DFT results

Mobile electrons in CdCs₃Cl₅ (I4/mcm) was studied in r²SCAN with spin–orbit coupling, where its largest ratio of power factor to scattering time at 300 K equals 3.0 ×10¹⁰ W/(m K² s), its largest ratio of power factor to scattering time at 600 K equals 7.8 ×10¹⁰ W/(m K² s) and its largest ratio of power factor to scattering time at 900 K equals 12 ×10¹⁰ W/(m K² s).
Free holes in ordered Cd₀.₂₅Zn₀.₇₅O (Pmn2₁) was studied in r²SCAN with spin–orbit coupling (remark: The undoped crystal's own electrons and holes change the coefficient by 10 μV/K or more up to 10¹⁹ per cm³ at 900 K, and the second set's often at heavier doping and lower temperature too. Those values, of which some even have their sign reversed, hang on the gap, and on giving electrons and holes the same relaxation time. r2SCAN usually makes a gap too narrow. HSE06 gives these bands a gap of 1.98 eV), where its maximum S²σ/τ at 300 K for abs(S) ≥ 100 μV/K equals 12 ×10¹⁰ W/(m K² s).
Mobile electrons in Sr₂GeO₄ (P2₁/c) was studied in r²SCAN with spin–orbit coupling, where its largest ratio of power factor to scattering time at 600 K equals 7.3 ×10¹⁰ W/(m K² s) and its largest ratio of power factor to scattering time at 900 K equals 13 ×10¹⁰ W/(m K² s).
Within r²SCAN with spin–orbit coupling, electrons in Rh2S3 (Pbcn) (remark: The undoped crystal's own electrons and holes change the coefficient by 10 μV/K or more up to 10¹⁹ per cm³ at 600 K and up to 10²⁰ at 900 K, and the second set's often at heavier doping and lower temperature too. Those values, of which some even have their sign reversed, hang on the gap, and on giving electrons and holes the same relaxation time. r2SCAN usually makes a gap too narrow) is found to have a largest ratio of power factor to scattering time at 300 K of 20 ×10¹⁰ W/(m K² s), a largest ratio of power factor to scattering time at 600 K of 48 ×10¹⁰ W/(m K² s) and a largest ratio of power factor to scattering time at 900 K of 67 ×10¹⁰ W/(m K² s).
Within HSE06 with spin–orbit coupling, mobile electrons in SrN₂H₄ (I4₁/amd) is found to have a largest ratio of power factor to scattering time at 300 K of 2.8 ×10¹⁰ W/(m K² s), a largest ratio of power factor to scattering time at 600 K of 7.8 ×10¹⁰ W/(m K² s) and a largest ratio of power factor to scattering time at 900 K of 14 ×10¹⁰ W/(m K² s).
Within HSE06 with spin–orbit coupling, holes in BaSrMgP2 (Cmc21) is found to have a largest ratio of power factor to scattering time at 300 K of 8.6 ×10¹⁰ W/(m K² s), a largest ratio of power factor to scattering time at 600 K of 23 ×10¹⁰ W/(m K² s) and a largest ratio of power factor to scattering time at 900 K of 36 ×10¹⁰ W/(m K² s).
Holes in CdCl2-type CdBr2 (R-3m) was studied in r²SCAN with spin–orbit coupling, where its largest ratio of power factor to scattering time at 300 K equals 50 ×10¹⁰ W/(m K² s), its largest ratio of power factor to scattering time at 600 K equals 76 ×10¹⁰ W/(m K² s) and its largest ratio of power factor to scattering time at 900 K equals 83 ×10¹⁰ W/(m K² s).
Holes in Pd3P2Se6S2 (P-3m1) was studied in r²SCAN with spin–orbit coupling (remark: The undoped crystal's own electrons and holes change the coefficient by 10 μV/K or more up to 10¹⁸ per cm³ at 900 K, and the second set's often at heavier doping and lower temperature too. Those values hang on the gap, and on giving electrons and holes the same relaxation time. r2SCAN usually makes a gap too narrow. HSE06 gives these bands a gap of 2.07 eV), where its maximum S²σ/τ at 300 K for abs(S) ≥ 100 μV/K equals 6.2 ×10¹⁰ W/(m K² s).
Within HSE06 with spin–orbit coupling, mobile electrons in PdAg₂O₂ (Immm) is found to have a largest ratio of power factor to scattering time at 300 K of 5.1 ×10¹⁰ W/(m K² s), a largest ratio of power factor to scattering time at 600 K of 18 ×10¹⁰ W/(m K² s) and a largest ratio of power factor to scattering time at 900 K of 35 ×10¹⁰ W/(m K² s).
Free holes in Pt₂Li₅H₉ (I4/mcm) was studied in r²SCAN with spin–orbit coupling (remark: The undoped crystal's own electrons and holes change the coefficient by 10 μV/K or more up to 10¹⁹ per cm³ at 300 K, up to 10²⁰ at 600 K and up to 10²⁰ at 900 K, and the second set's often at heavier doping and lower temperature too. Those values, of which some even have their sign reversed, hang on the gap, and on giving electrons and holes the same relaxation time. r2SCAN usually makes a gap too narrow. HSE06 gives these bands a gap of 0.78 eV), where its largest ratio of power factor to scattering time at 300 K equals 6.2 ×10¹⁰ W/(m K² s), its largest ratio of power factor to scattering time at 600 K equals 13 ×10¹⁰ W/(m K² s) and its largest ratio of power factor to scattering time at 900 K equals 18 ×10¹⁰ W/(m K² s).
Free holes in BiCaO₃ (R3) was studied in r²SCAN with spin–orbit coupling, where its largest ratio of power factor to scattering time at 300 K equals 14 ×10¹⁰ W/(m K² s), its largest ratio of power factor to scattering time at 600 K equals 21 ×10¹⁰ W/(m K² s) and its largest ratio of power factor to scattering time at 900 K equals 21 ×10¹⁰ W/(m K² s).
Mobile electrons in CuBO₂ (I4̄2d) was studied in r²SCAN with spin–orbit coupling (remark: The undoped crystal's own electrons and holes change the coefficient by 10 μV/K or more up to 10¹⁸ per cm³ at 900 K, and the second set's often at heavier doping and lower temperature too. Those values hang on the gap, and on giving electrons and holes the same relaxation time. r2SCAN usually makes a gap too narrow. HSE06 gives these bands a gap of 2.85 eV), where its largest ratio of power factor to scattering time at 300 K equals 3.1 ×10¹⁰ W/(m K² s), its largest ratio of power factor to scattering time at 600 K equals 8.5 ×10¹⁰ W/(m K² s) and its largest ratio of power factor to scattering time at 900 K equals 15 ×10¹⁰ W/(m K² s).
Within r²SCAN with spin–orbit coupling, mobile electrons in Ga₂ZnS₄ (P4̄2m) is found to have a maximum S²σ/τ at 300 K for abs(S) ≥ 100 μV/K of 1.9 ×10¹⁰ W/(m K² s), a maximum S²σ/τ at 600 K for abs(S) ≥ 100 μV/K of 12 ×10¹⁰ W/(m K² s) and a maximum S²σ/τ at 900 K for abs(S) ≥ 100 μV/K of 34 ×10¹⁰ W/(m K² s).
Mobile electrons in ordered Hf₀.₅Ti₀.₅S₃ (Pm) was studied in r²SCAN with spin–orbit coupling (remark: The undoped crystal's own electrons and holes change the coefficient by 10 μV/K or more up to 10¹⁹ per cm³ at 900 K, and the second set's often at heavier doping and lower temperature too. Those values hang on the gap, and on giving electrons and holes the same relaxation time. r2SCAN usually makes a gap too narrow. HSE06 gives these bands a gap of 1.46 eV), where its largest ratio of power factor to scattering time at 300 K equals 8.2 ×10¹⁰ W/(m K² s), its largest ratio of power factor to scattering time at 600 K equals 17 ×10¹⁰ W/(m K² s) and its largest ratio of power factor to scattering time at 900 K equals 24 ×10¹⁰ W/(m K² s).
Free holes in Ga₃AsTeSe₂ (Cm) was studied in r²SCAN with spin–orbit coupling (remark: The undoped crystal's own electrons and holes change the coefficient by 10 μV/K or more up to 10¹⁸ per cm³ at 600 K and up to 10¹⁹ at 900 K, and the second set's often at heavier doping and lower temperature too. Those values, of which some even have their sign reversed, hang on the gap, and on giving electrons and holes the same relaxation time. r2SCAN usually makes a gap too narrow. HSE06 gives these bands a gap of 0.85 eV), where its largest ratio of power factor to scattering time at 300 K equals 6.4 ×10¹⁰ W/(m K² s), its largest ratio of power factor to scattering time at 600 K equals 16 ×10¹⁰ W/(m K² s) and its largest ratio of power factor to scattering time at 900 K equals 23 ×10¹⁰ W/(m K² s).
Free holes in pyrite PtP₂ was studied in r²SCAN with spin–orbit coupling, where its largest ratio of power factor to scattering time at 300 K equals 28 ×10¹⁰ W/(m K² s), its largest ratio of power factor to scattering time at 600 K equals 72 ×10¹⁰ W/(m K² s) and its largest ratio of power factor to scattering time at 900 K equals 110 ×10¹⁰ W/(m K² s).